DFT results

| crystal | symmetry | theory | result |
|---|---|---|---|
| LuNaO₈Pd₆ | Pm3̄ | PBE | cell volume (Z = 1) 196.9 Å³ |
| C₄H₈N₂O₂ | Pbca | r2SCAN+rVV10 | conventional cell volume (64 atoms) 520.3 Å³ |
| ordered TiMn₄Al₀.₇₅Ga₀.₂₅ | P4̄3m | r2SCAN | unit cell volume 289.5 Å³; number of atoms in the cell 24 |
| C₃Ge₄Sn | P3m1 | OFR2 | conventional cell volume 125.3 Å³; number of formula units Z 1 |
| Cd₂Pb₂STe₃ | P3m1 | r2SCAN | unit cell volume 303.9 Å³; number of formula units Z 1 |
| CdGaSSb | R3m | r2SCAN+rVV10 | volume of the conventional unit cell (hexagonal axes) 321.2 Å³; number of atoms in the cell 12; volume per atom 26.77 Å³ |
| H₆OsSr₂ | Fm3̄m | PET-OMat-S+D3(BJ) (machine-learned potential) | unit cell volume 430.8 Å³; number of formula units Z 4; volume per atom 11.97 Å³ |
| AgCuSi₂Sr | F222 | HSE12s | cell volume V 382.0 Å³; number of atoms in the cell 20; volume per atom 19.10 Å³ |